La$_6$PTe$_5$ (C2/m, no. 12); r²SCAN+rVV10; shear modulus of elasticity 29.7 GPa; Young modulus 76.7 GPa; transverse contraction ratio 0.29; crystallographic density D$_x$ 6.35 g/cm³; modulus of hydrostatic compression 60.8 GPa; universal anisotropy factor A$_U$ 2.8
LaMg$_2$AgAu$_4$ (R$\bar{3}$m, no. 166); DFT-r2SCAN; magnitude of the Mg quadrupole coupling constant 8.87 MHz; highest ν$_{NQR}$(Mg) 2.66 MHz; Ag quadrupolar asymmetry parameter η$_Q$ 0.00
BaMg$_3$O$_4$ (Pm$\bar{3}$m, no. 221); LC-ωPBE; theoretical band-gap energy 6.87 eV
YCo2SnC (Cmcm); DFT-r2SCAN; average atomic basin volume of yttrium from Bader analysis 14.5 Å^3; average atomic basin volume of cobalt from Bader analysis 14.0 Å^3; average atomic basin volume of tin from Bader analysis 20.7 Å^3; average atomic basin volume of carbon from Bader analysis 13.1 Å^3
Y$_3$CSe$_2$ (Fddd, no. 70); DFT-r2SCAN; principal EFG component V$_{zz}$ at the C site 0.23 ×10²¹ V/m²; C quadrupolar asymmetry parameter η$_Q$ 0.11
Sr$_2$AuGa$_3$ (P$\bar{6}$m2, no. 187); DFT-r2SCAN; 400–700 nm absorption cross section per volume of a sphere in water in the small-particle limit 22 μm²/μm³; 700–1350 nm absorption cross section per volume of a sphere in water in the small-particle limit 9.5 μm²/μm³
Gd$_3$Ni$_6$Ga$_2$ (Im$\bar{3}$m, no. 229); DFT-r2SCAN; magnitude of the Ni quadrupole coupling constant 10.9 MHz; highest ν$_{NQR}$(Ni) 5.47 MHz; principal EFG component V$_{zz}$ at the Ga site 5.65 ×10²¹ V/m²; Ga quadrupolar asymmetry parameter η$_Q$ 0.00; magnitude of the Ga quadrupole coupling constant 23.3 MHz; highest ν$_{NQR}$(Ga) 11.7 MHz
Ag$_2$BeGeSe$_4$ (I$\bar{4}$, no. 82), electrons as charge carriers; r²SCAN with spin–orbit coupling; thermoelectric power (TEP) at 300 K with doping of 1e+18 per cubic centimetre -251 uV/K; thermoelectric power (TEP) at 300 K with doping of 1e+19 per cubic centimetre -95 uV/K; thermoelectric power (TEP) at 300 K with doping of 1e+20 per cubic centimetre -64 uV/K
MgPd2Sb2 (Pmmn); DFT-r2SCAN; Pd 4d electron count per atom (filled states) 9.5; occupied Pd 4d band centre relative to E$_F$ -3.62 eV; Sb 5s electron count per atom (filled states) 1.7; occupied Sb 5s band centre relative to E$_F$ -9.66 eV; Sb 5p electron count per atom (filled states) 3.5; occupied Sb 5p band centre relative to E$_F$ -3.81 eV
a-Sn$_{0.52}$Zn$_{0.4}$W$_{0.08}$O$_{1.68}$; r²SCAN+rVV10 (remark: a learned potential made the glass); dens. 6.431 g/cm³; Young modulus 118.849 GPa; cation coordination number (mean) 5.276; average nearest-neighbor bond length 2.027 Å; energy of formation ΔE$_f$ -1.761 eV/atom
Mg$_2$Pd$_4$Cu$_2$B (I4/mmm, no. 139); DFT-r2SCAN; mean net atomic charge of Mg from Bader analysis 1.61 e; mean net atomic charge of Pd from Bader analysis -0.78 e; mean net atomic charge of Cu from Bader analysis -0.09 e; mean net atomic charge of B from Bader analysis 0.09 e
Zr3CoAl3Ge2 (P-62m); DFT-r2SCAN; real relative permittivity (n² − k²) at 633 nm 5.6; imaginary part of the relative permittivity at 633 nm 24
C$_{20}$H$_{13}$N$_3$S (P$\bar{1}$, no. 2); r²SCAN+rVV10; electron mass 19° off the [11$\bar{1}$] direction 1.2 m_0; electron mass 7° off the [1$\bar{1}$1] direction 4.3 m_0; electron mass 11° off the [1$\bar{1}$$\bar{1}$] direction 8.5 m_0
alpha-CaF$_2$, pair made of substitutional lanthanum on the calcium site and substitutional lanthanum on the calcium site; PBE0 (remark: the host may rearrange around La_Ca–La_Ca(-1); the host may rearrange around La_Ca–La_Ca(-2)); (−/2−) CTL above the VBM 9.80 eV
monolayer Bi$_2$Se$_3$ contacted by HfN(100); r²SCAN+rVV10 with HSE06 band edges (remark: the sheet didn't stay whole; this method failed a lab check: a barrier's change between two contacts, against spectra); p-type SBH 1.82 eV
Sr$_4$PBiO (I4mm, no. 107); MACE-MPA-0+D3(BJ) (machine-learned potential); single-crystal elastic constant C44 21.02 GPa; Poisson's ratio from the Hill-averaged bulk and shear moduli 0.256; isotropic aggregate V$_P$ 3.933 km s⁻¹; polycrystalline transverse sound velocity 2.251 km s⁻¹; elastic-constant Debye temperature T$_D$ 243.1 K
La$_{12}$Ru$_3$In$_2$ (I4/mmm, no. 139); DFT-r2SCAN; La 5d partial density of states at the Fermi level per eV per La atom 1.01; La 4f partial density of states at the Fermi level per eV per La atom 0.10; Ru 4d partial density of states at the Fermi level per eV per Ru atom 0.60; In 5s partial density of states at the Fermi level per eV per In atom 0.032; In 5p partial density of states at the Fermi level per eV per In atom 0.51
LiScBr4 (P2/m); r²SCAN+rVV10; self-trapped hole level depth 1.77 eV; stabilisation energy of the self-trapped hole relative to the delocalised hole 0.60 eV
RbCeBe$_2$Cl$_8$ (R$\bar{3}$, no. 148); DFT-HSE06; theoretical band-gap energy 4.81 eV
TlHoSe$_2$ (R$\bar{3}$m, no. 166); r²SCAN+rVV10; V/N 28.1 A^3/atom
BaMg(CO$_3$)$_2$ (R$\bar{3}$c, no. 167), missing oxygen atom; r²SCAN with HSE06 band edges; (2+/0) CTL above the VBM 2.68 eV; (2+/0) CTL below the CBM 3.60 eV; (0/−) CTL above the VBM 5.29 eV; (0/−) CTL below the CBM 0.99 eV; (−/2−) CTL above the VBM 6.20 eV; (−/2−) CTL below the CBM 0.08 eV
VFe$_2$Ni$_9$ (P4/mmm, no. 123); DFT-r2SCAN; V 3d partial density of states at the Fermi level per eV per V atom 0.61; Fe 3d partial density of states at the Fermi level per eV per Fe atom 0.26; Ni 3d partial density of states at the Fermi level per eV per Ni atom 0.50
LaAu$_2$ZnAl$_2$ (P$\bar{3}$m1, no. 164); DFT-r2SCAN; CIE 1976 lightness 79; CIELAB a* 3; b* value 0.00; chroma (C*$_{ab}$) 3
C$_6$H$_5$IO (P2$_1$2$_1$2$_1$, no. 19); r²SCAN+rVV10; principal EFG component V$_{zz}$ at the O site 14.6 ×10²¹ V/m²; O quadrupolar asymmetry parameter η$_Q$ 0.92; magnitude of the O quadrupole coupling constant 9.03 MHz; highest ν$_{NQR}$(O) 2.42 MHz; principal EFG component V$_{zz}$ at the I site 107 ×10²¹ V/m²; I quadrupolar asymmetry parameter η$_Q$ 0.07
CuAl on AlGaAs2(001); DFT-r2SCAN; interfacial energy 0.96 J m⁻²
a-Zr$_{0.62}$La$_{0.38}$O$_{1.81}$; r²SCAN+rVV10 (remark: a learned potential made the glass; this method failed its lab check; its conductivities tend to be low); AF thermal conductivity at 100 K 0.430 W/m-K; AF thermal conductivity at 150 K 0.593 W/m-K; AF thermal conductivity at 200 K 0.706 W/m-K; AF thermal conductivity at 250 K 0.784 W/m-K; AF thermal conductivity at 400 K 0.900 W/m-K; AF thermal conductivity at 500 K 0.934 W/m-K
LaSc$_5$Zn$_4$ (P4/mmm, no. 123); DFT-r2SCAN; reflectivity at 450 nm 52 %; reflectivity at 550 nm 55 %; reflectivity at 633 nm 56 %; reflectivity at 650 nm 56 %
Hf$_6$In$_5$Sb (Cmmm, no. 65); DFT-r2SCAN; plasma energy ħω_p 4.46 eV; rms electron group velocity at E$_F$ 5.62 ×10⁵ m/s; electrical resistivity times electron MFP 14.8 ×10⁻¹⁶ Ω m²; lowest free-carrier plasma energy 3.26 eV; highest plasma frequency ω$_p$ in any direction 4.98 eV; product of bulk resistivity and mean free path (ρ$_{0λ}$) along the optimal axis 11.9 ×10⁻¹⁶ Ω m²
Ti$_4$Mo$_3$ (Cm, no. 8), -2% biaxial strain in the (010) plane; PBEsol+DMFT; largest screened d-shell local moment in the paramagnetic phase 0.182 μ_B; largest instantaneous d-shell magnetic moment 1.754 μ_B; QP mass enhancement 1.157
FeCo$_3$Ga$_2$ (P$\bar{3}$m1, no. 164); DFT-r2SCAN; maximum spin moment within an atomic sphere 2.99 μ_B
Rb$_2$PdVS$_4$ (Fddd, no. 70); r²SCAN+rVV10; mean net atomic charge of Rb from Bader analysis 0.83 e; mean net atomic charge of Pd from Bader analysis 0.17 e; mean net atomic charge of V from Bader analysis 1.55 e; mean net atomic charge of S from Bader analysis -0.84 e
Ca$_3$Ag$_8$Zn$_3$ (Immm, no. 71); DFT-r2SCAN; Ca 3d partial density of states at the Fermi level per eV per Ca atom 0.47; Ag 4d partial density of states at the Fermi level per eV per Ag atom 0.034; Zn 3d partial density of states at the Fermi level per eV per Zn atom 0.006